Simulation summary

r2SCAN predicts that tetragonal Pt₂ZnIn (I4/mmm) has an average Bader charge of Pt of -0.77 e, an average Bader charge of Zn of 0.61 e and an average Bader charge of In of 0.93 e.

r2SCAN predicts that antiperovskite Sc₃InC (Pm3̄m) has an average Bader charge of Sc of 1.55 e, an average Bader charge of In of -2.28 e and an average Bader charge of C of -2.38 e.

r2SCAN predicts that cubic AlV₂Se₄ (Fd3̄m) has an average Bader charge of Al of 2.21 e, an average Bader charge of V of 1.35 e and an average Bader charge of Se of -1.23 e.

r2SCAN+U gives CaTi3O(PO4)3 (P21/m) an average Bader charge of Ca of 1.69 e, an average Bader charge of Ti of 2.13 e, an average Bader charge of P of 3.89 e and an average Bader charge of O of -1.52 e.

r2SCAN+rVV10 predicts that cubic CaLa₃Bi₄ (Pm3̄m) has an average Bader charge of Ca of 1.40 e, an average Bader charge of La of 1.54 e and an average Bader charge of Bi of -1.51 e.

r2SCAN+U predicts that triclinic Mn₂TiV₃(PO₄)₆ (P1) has an average Bader charge of Mn of 1.63 e, an average Bader charge of Ti of 2.49 e, an average Bader charge of V of 2.16 e, an average Bader charge of P of 3.90 e and an average Bader charge of O of -1.49 e.

r2SCAN predicts that rhombohedral Pt₂CuAg (R3̄m) has an average Bader charge of Pt of -0.29 e, an average Bader charge of Cu of 0.37 e and an average Bader charge of Ag of 0.20 e.

r2SCAN gives SmRu4Sn6 (I-42m) an average Bader charge of Sm of 1.59 e, an average Bader charge of Ru of -0.81 e and an average Bader charge of Sn of 0.27 e.

r2SCAN predicts that tetragonal VCoAl₅ (P4/mmm) has an average Bader charge of V of 0.43 e, an average Bader charge of Co of -3.90 e and an average Bader charge of Al of 0.69 e.

r2SCAN predicts that cubic Am₂CrGa₆ (Fm3̄m) has an average Bader charge of Am of 1.19 e, an average Bader charge of Cr of 0.53 e and an average Bader charge of Ga of -0.49 e.

r2SCAN+rVV10 gives triclinic C₁₄H₁₈N₁₂O₈Zn (P1̄) an average Bader charge of Zn of 1.40 e, an average Bader charge of C of 0.78 e, an average Bader charge of O of -1.26 e, an average Bader charge of N of -0.70 e and an average Bader charge of H of 0.35 e.

r2SCAN predicts that hexagonal HfNiAs (P6̄m2) has an average Bader charge of Hf of 1.74 e, an average Bader charge of Ni of -0.67 e and an average Bader charge of As of -1.07 e.

r2SCAN gives Hf4In5Al2 (P2/m) an average Bader charge of Hf of 0.94 e, an average Bader charge of In of -0.58 e and an average Bader charge of Al of -0.43 e.

r2SCAN gives tetragonal Y₂Ni₄GeAs₃ (P4̄m2) an average Bader charge of Y of 1.75 e, an average Bader charge of Ni of -0.28 e, an average Bader charge of Ge of -0.17 e and an average Bader charge of As of -0.74 e.

r2SCAN+U gives MgV2O4 (P1) an average Bader charge of Mg of 1.75 e, an average Bader charge of V of 1.93 e and an average Bader charge of O of -1.40 e.

r2SCAN+rVV10 gives monoclinic In₃SnBi (C2/m) an average Bader charge of In of 0.09 e, an average Bader charge of Sn of -0.04 e and an average Bader charge of Bi of -0.24 e.

r2SCAN predicts that monoclinic SrMn₂PN₂ (P2₁) has an average Bader charge of Sr of 1.58 e, an average Bader charge of Mn of 1.00 e, an average Bader charge of P of -0.96 e and an average Bader charge of N of -1.30 e.

r2SCAN gives monoclinic trizinc bis(orthophosphate) (P2₁/c) an average Bader charge of Zn of 1.43 e, an average Bader charge of P of 3.87 e and an average Bader charge of O of -1.51 e.

r2SCAN gives orthorhombic Nb₃NiC (Cmcm) an average Bader charge of Nb of 1.11 e, an average Bader charge of Ni of -1.39 e and an average Bader charge of C of -1.95 e.

r2SCAN+rVV10 gives orthorhombic Eu₃GaP₃ (Cmce) an average Bader charge of Eu of 1.38 e, an average Bader charge of Ga of 0.57 e and an average Bader charge of P of -1.57 e.

r2SCAN predicts that monoclinic Ca₂(Cl₂)(SO₄)₂ (C2/m) has an average Bader charge of Ca of 1.69 e, an average Bader charge of S of 4.11 e, an average Bader charge of Cl of 0.00 e and an average Bader charge of O of -1.45 e.

r2SCAN predicts that rhombohedral Sc₈Ge₃Te₄S (R3̄m) has an average Bader charge of Sc of 1.60 e, an average Bader charge of Ge of -1.97 e, an average Bader charge of Te of -1.33 e and an average Bader charge of S of -1.57 e.

r2SCAN predicts that cubic Hf₂MoCu (Fm3̄m) has an average Bader charge of Hf of 1.20 e, an average Bader charge of Mo of -1.45 e and an average Bader charge of Cu of -0.94 e.

r2SCAN gives orthorhombic Ba₄Pd₃Si (Pmm2) an average Bader charge of Ba of 1.14 e, an average Bader charge of Pd of -1.19 e and an average Bader charge of Si of -0.99 e.

r2SCAN predicts that Zr3RhGa5 (P-62m) has an average Bader charge of Zr of 1.44 e, an average Bader charge of Rh of -1.34 e and an average Bader charge of Ga of -0.60 e.

r2SCAN gives hexagonal V₄NiAuC₂ (P6̄m2) an average Bader charge of V of 1.29 e, an average Bader charge of Ni of -0.77 e, an average Bader charge of Au of -0.83 e and an average Bader charge of C of -1.79 e.

r2SCAN+rVV10 gives triclinic C₆H₅N₂Cl (P1̄) an average Bader charge of C of 0.36 e, an average Bader charge of H of 0.24 e, an average Bader charge of N of -1.31 e and an average Bader charge of Cl of -0.75 e.

r2SCAN+U gives tetragonal CaMn(SeO₄)₂ (I4̄m2) an average Bader charge of Ca of 1.66 e, an average Bader charge of Mn of 1.67 e, an average Bader charge of Se of 2.99 e and an average Bader charge of O of -1.16 e.

r2SCAN predicts that monoclinic LaRh₃P₂ (C2/m) has an average Bader charge of La of 1.60 e, an average Bader charge of Rh of -0.25 e and an average Bader charge of P of -0.42 e.

r2SCAN predicts that tetragonal VNiGa (I4mm) has an average Bader charge of V of 0.78 e, an average Bader charge of Ni of -0.60 e and an average Bader charge of Ga of -0.17 e.

r2SCAN gives monoclinic MgNi₃As₂ (C2/m) an average Bader charge of Mg of 1.66 e, an average Bader charge of Ni of -0.08 e and an average Bader charge of As of -0.71 e.

r2SCAN predicts that tetragonal CaNiAuSi₂ (I4̄m2) has an average Bader charge of Ca of 1.41 e, an average Bader charge of Ni of -0.26 e, an average Bader charge of Au of -1.28 e and an average Bader charge of Si of 0.07 e.